Computed values

Crystal	Space group	Functional	Volume of the conventional unit cell [Å³]	Number of atoms in the cell
CuSnZr	Pnma	r²SCAN	223.6	12
C2SiTi	P-4m2	rSCAN	46.83	4